DFT-r2SCAN run on orthorhombic SrCaGa2 (space group Cmcm, #63) finished: bare intraband plasma frequency ħω_p = 2.86 eV, minimum unscreened ħω_p over polarizations = 1.78 eV, lowest bulk plasmon energy = 11.25 eV, plasmonic quality factor −ε1/ε2 at 633 nm = 0.26, solar energy absorption of an opaque layer = 49 %, luminous transmittance of a 10 nm thick film = 38 %
DFT-r2SCAN run on tetragonal Ca2MgZn4In3 (space group P-4m2, #115) finished: bare intraband plasma frequency ħω_p = 5.69 eV, minimum unscreened ħω_p over polarizations = 5.39 eV, lowest bulk plasmon energy = 11.49 eV, solar energy absorption of an opaque layer = 35 %, luminous transmittance of a 10 nm thick film = 22 %, spectral width of the indefinite-permittivity range = 0.00 eV
r²SCAN+rVV10 run on monoclinic MgGaTe3 (space group P2_1/m, #11) finished: bare intraband plasma frequency ħω_p = 3.93 eV, minimum unscreened ħω_p over polarizations = 0.37 eV, lowest bulk plasmon energy = 15.26 eV, solar energy absorption of an opaque layer = 60 %, spectral width of the indefinite-permittivity range = 1.85 eV
DFT-r2SCAN run on ScMgPdAg (space group F-43m) finished: bare intraband plasma frequency ħω_p = 6.13 eV, lowest bulk plasmon energy = 11.30 eV, plasmonic quality factor −ε1/ε2 at 633 nm = 0.77, solar energy absorption of an opaque layer = 31 %, luminous transmittance of a 10 nm thick film = 50 %, ⟨ε2^inter⟩ (800–2500 nm) = 22
DFT-r2SCAN run on rhombohedral Ti4V2Mo (space group R-3m, #166) finished: bare intraband plasma frequency ħω_p = 3.04 eV, minimum unscreened ħω_p over polarizations = 2.97 eV, lowest bulk plasmon energy = 9.85 eV, plasmonic quality factor −ε1/ε2 at 633 nm = 0.10, solar energy absorption of an opaque layer = 39 %, luminous transmittance of a 10 nm thick film = 24 %
DFT-r2SCAN run on monoclinic Mg2ZnAl2 (space group C2/c, #15) finished: bare intraband plasma frequency ħω_p = 5.46 eV, minimum unscreened ħω_p over polarizations = 4.56 eV, lowest bulk plasmon energy = 12.79 eV, plasmonic quality factor −ε1/ε2 at 633 nm = 0.83, solar energy absorption of an opaque layer = 21 %, luminous transmittance of a 10 nm thick film = 12 %
DFT-r2SCAN run on orthorhombic TbCoSi2 (space group Cmcm, #63) finished: bare intraband plasma frequency ħω_p = 4.68 eV, minimum unscreened ħω_p over polarizations = 2.75 eV, lowest bulk plasmon energy = 17.37 eV, solar energy absorption of an opaque layer = 47 %, luminous transmittance of a 10 nm thick film = 37 %, spectral width of the indefinite-permittivity range = 0.00 eV
DFT-r2SCAN run on Ca2Au2In (space group P4/mbm) finished: bare intraband plasma frequency ħω_p = 4.86 eV, lowest bulk plasmon energy = 10.67 eV, plasmonic quality factor −ε1/ε2 at 633 nm = 0.58, solar energy absorption of an opaque layer = 32 %, luminous transmittance of a 10 nm thick film = 36 %, spectral width of the indefinite-permittivity range = 0.00 eV
r²SCAN+rVV10 run on rhombohedral Y8Si3Te3S (space group R-3m, #166) finished: bare intraband plasma frequency ħω_p = 2.35 eV, minimum unscreened ħω_p over polarizations = 2.00 eV, lowest bulk plasmon energy = 15.18 eV, solar energy absorption of an opaque layer = 60 %, luminous transmittance of a 10 nm thick film = 42 %, spectral width of the indefinite-permittivity range = 0.00 eV
DFT-r2SCAN run on MgPdZn (space group Imma) finished: bare intraband plasma frequency ħω_p = 6.06 eV, minimum unscreened ħω_p over polarizations = 4.15 eV, lowest bulk plasmon energy = 11.65 eV, plasmonic quality factor −ε1/ε2 at 633 nm = 0.71, solar energy absorption of an opaque layer = 30 %, luminous transmittance of a 10 nm thick film = 33 %
DFT-r2SCAN run on tetragonal Sr2CuAu3Sn4 (space group P-4m2, #115) finished: bare intraband plasma frequency ħω_p = 5.26 eV, minimum unscreened ħω_p over polarizations = 4.72 eV, lowest bulk plasmon energy = 11.97 eV, plasmonic quality factor −ε1/ε2 at 633 nm = 0.32, solar energy absorption of an opaque layer = 39 %, luminous transmittance of a 10 nm thick film = 36 %
DFT-r2SCAN run on monoclinic Ba2Pd2In3 (space group C2/m, #12) finished: bare intraband plasma frequency ħω_p = 3.49 eV, minimum unscreened ħω_p over polarizations = 2.83 eV, lowest bulk plasmon energy = 9.94 eV, plasmonic quality factor −ε1/ε2 at 633 nm = 0.18, solar energy absorption of an opaque layer = 42 %, luminous transmittance of a 10 nm thick film = 32 %
DFT-r2SCAN run on Fe5Ir (space group P4/mmm) finished: bare intraband plasma frequency ħω_p = 5.35 eV, minimum unscreened ħω_p over polarizations = 5.04 eV, solar energy absorption of an opaque layer = 40 %, luminous transmittance of a 10 nm thick film = 22 %, ⟨ε2^inter⟩ (800–2500 nm) = 34
DFT-r2SCAN run on orthorhombic La3Ga8 (space group Immm, #71) finished: bare intraband plasma frequency ħω_p = 2.91 eV, minimum unscreened ħω_p over polarizations = 2.51 eV, lowest bulk plasmon energy = 13.33 eV, solar energy absorption of an opaque layer = 42 %, luminous transmittance of a 10 nm thick film = 19 %, spectral width of the indefinite-permittivity range = 0.00 eV
DFT-r2SCAN run on cubic Sr2MgSn (space group Fm-3m, #225) finished: bare intraband plasma frequency ħω_p = 2.32 eV, lowest bulk plasmon energy = 10.69 eV, solar energy absorption of an opaque layer = 42 %, luminous transmittance of a 10 nm thick film = 24 %, ⟨ε2^inter⟩ (800–2500 nm) = 25
DFT-r2SCAN run on Au5ZnGa (space group Cmcm) finished: bare intraband plasma frequency ħω_p = 6.64 eV, minimum unscreened ħω_p over polarizations = 6.25 eV, plasmonic quality factor −ε1/ε2 at 633 nm = 0.86, solar energy absorption of an opaque layer = 27 %, luminous transmittance of a 10 nm thick film = 26 %, spectral width of the indefinite-permittivity range = 0.00 eV
DFT-r2SCAN run on hexagonal MoCrIr6 (space group P-6m2, #187) finished: bare intraband plasma frequency ħω_p = 5.36 eV, minimum unscreened ħω_p over polarizations = 5.06 eV, solar energy absorption of an opaque layer = 35 %, luminous transmittance of a 10 nm thick film = 9 %, spectral width of the indefinite-permittivity range = 0.00 eV, ⟨ε2^inter⟩ (800–2500 nm) = 48
r²SCAN+U run on cubic Sr2FeRhO6 (space group Fm-3m, #225) finished: bare intraband plasma frequency ħω_p = 2.35 eV, lowest bulk plasmon energy = 0.88 eV, width of the transparent region above the plasmon frequency = 0.17 eV, solar energy absorption of an opaque layer = 73 %, luminous transmittance of a 10 nm thick film = 69 %, ⟨ε2^inter⟩ (800–2500 nm) = 1.8
DFT-r2SCAN run on tetragonal Ca4YAu5 (space group P4/mmm, #123) finished: bare intraband plasma frequency ħω_p = 5.93 eV, minimum unscreened ħω_p over polarizations = 5.39 eV, lowest bulk plasmon energy = 10.89 eV, plasmonic quality factor −ε1/ε2 at 633 nm = 1.4, solar energy absorption of an opaque layer = 31 %, luminous transmittance of a 10 nm thick film = 61 %
DFT-r2SCAN run on Zr4CuC2N (space group R-3m) finished: bare intraband plasma frequency ħω_p = 3.35 eV, minimum unscreened ħω_p over polarizations = 3.27 eV, lowest bulk plasmon energy = 16.12 eV, solar energy absorption of an opaque layer = 50 %, luminous transmittance of a 10 nm thick film = 25 %, spectral width of the indefinite-permittivity range = 0.00 eV
DFT-r2SCAN run on BaSr2Al2Sn2 (space group Immm) finished: bare intraband plasma frequency ħω_p = 2.19 eV, minimum unscreened ħω_p over polarizations = 0.78 eV, lowest bulk plasmon energy = 0.63 eV, interband transition threshold = 0.77 eV, width of the transparent region above the plasmon frequency = 0.14 eV, solar energy absorption of an opaque layer = 58 %
DFT-r2SCAN run on cubic ScZrW4 (space group F-43m, #216) finished: bare intraband plasma frequency ħω_p = 4.08 eV, lowest bulk plasmon energy = 9.64 eV, solar energy absorption of an opaque layer = 38 %, luminous transmittance of a 10 nm thick film = 12 %, ⟨ε2^inter⟩ (800–2500 nm) = 46
DFT-r2SCAN run on orthorhombic MoPd4Pt3 (space group Pmmn, #59) finished: bare intraband plasma frequency ħω_p = 3.31 eV, minimum unscreened ħω_p over polarizations = 3.08 eV, plasmonic quality factor −ε1/ε2 at 633 nm = 0.59, solar energy absorption of an opaque layer = 26 %, luminous transmittance of a 10 nm thick film = 11 %, spectral width of the indefinite-permittivity range = 0.00 eV
DFT-r2SCAN run on hexagonal Zr3AuAl3Si2 (space group P-62m, #189) finished: bare intraband plasma frequency ħω_p = 2.08 eV, lowest bulk plasmon energy = 17.28 eV, solar energy absorption of an opaque layer = 45 %, luminous transmittance of a 10 nm thick film = 21 %, spectral width of the indefinite-permittivity range = 0.00 eV, ⟨ε2^inter⟩ (800–2500 nm) = 38
DFT-r2SCAN run on tetragonal Ta2Pd (space group P4/nmm, #129) finished: bare intraband plasma frequency ħω_p = 5.15 eV, minimum unscreened ħω_p over polarizations = 3.98 eV, lowest bulk plasmon energy = 20.57 eV, solar energy absorption of an opaque layer = 41 %, luminous transmittance of a 10 nm thick film = 18 %, spectral width of the indefinite-permittivity range = 0.00 eV
DFT-r2SCAN run on tetragonal SrCu2Al9 (space group I4_1/amd, #141) finished: bare intraband plasma frequency ħω_p = 4.48 eV, minimum unscreened ħω_p over polarizations = 3.78 eV, lowest bulk plasmon energy = 14.62 eV, plasmonic quality factor −ε1/ε2 at 633 nm = 1.0, solar energy absorption of an opaque layer = 21 %, luminous transmittance of a 10 nm thick film = 14 %
DFT-r2SCAN run on tetragonal TaRhPd6 (space group I4/mmm, #139) finished: bare intraband plasma frequency ħω_p = 3.87 eV, minimum unscreened ħω_p over polarizations = 3.35 eV, lowest bulk plasmon energy = 8.87 eV, plasmonic quality factor −ε1/ε2 at 633 nm = 0.22, solar energy absorption of an opaque layer = 34 %, luminous transmittance of a 10 nm thick film = 13 %
DFT-r2SCAN run on hexagonal Ti5Sb (space group P-62m, #189) finished: bare intraband plasma frequency ħω_p = 2.66 eV, minimum unscreened ħω_p over polarizations = 2.31 eV, lowest bulk plasmon energy = 17.89 eV, solar energy absorption of an opaque layer = 41 %, luminous transmittance of a 10 nm thick film = 18 %, spectral width of the indefinite-permittivity range = 0.00 eV
DFT-r2SCAN run on orthorhombic Zr4Al11Si (space group Pmmm, #47) finished: bare intraband plasma frequency ħω_p = 4.27 eV, minimum unscreened ħω_p over polarizations = 3.24 eV, lowest bulk plasmon energy = 16.63 eV, solar energy absorption of an opaque layer = 42 %, luminous transmittance of a 10 nm thick film = 15 %, spectral width of the indefinite-permittivity range = 0.00 eV
DFT-r2SCAN run on Sr5Ir6O18 (space group Im-3) finished: bare intraband plasma frequency ħω_p = 0.84 eV, lowest bulk plasmon energy = 23.99 eV, solar energy absorption of an opaque layer = 73 %, luminous transmittance of a 10 nm thick film = 81 %, ⟨ε2^inter⟩ (800–2500 nm) = 11
r²SCAN+rVV10 run on orthorhombic Sr2InBi2 (space group Cmc2_1, #36) finished: bare intraband plasma frequency ħω_p = 2.75 eV, minimum unscreened ħω_p over polarizations = 0.74 eV, lowest bulk plasmon energy = 11.01 eV, solar energy absorption of an opaque layer = 55 %, luminous transmittance of a 10 nm thick film = 25 %, spectral width of the indefinite-permittivity range = 0.48 eV
DFT-r2SCAN run on tetragonal SrCu6Ge2 (space group P4/mmm, #123) finished: bare intraband plasma frequency ħω_p = 5.48 eV, minimum unscreened ħω_p over polarizations = 5.04 eV, lowest bulk plasmon energy = 14.02 eV, plasmonic quality factor −ε1/ε2 at 633 nm = 0.54, solar energy absorption of an opaque layer = 35 %, luminous transmittance of a 10 nm thick film = 28 %